crystal & symmetry & functional & refractive index n & birefringence magnitude \\
\hline
LaGd$_{2}$CuO$_{6}$ & #2 & HSE06, on the structure from r²SCAN+U, of the electrons alone, at long wavelengths & 2.180 & 0.388 \\